Computed values

We ran r2SCAN+rVV10 on AuInSe2 (I-42m, tetragonal) (anion: Se) and found that its ΔE_rxn for hydrolytic decomposition yielding H2Se is 0.15 eV per H₂O.